With r2SCAN+rVV10, we obtain for B3N2As (space group R32) a volume per atom of 13 Å^3/atom.
Calculations on Ga2SnTe (space group I-42d, No. 122) with r2SCAN+rVV10 yield a volume per atom of 29 Å^3/atom.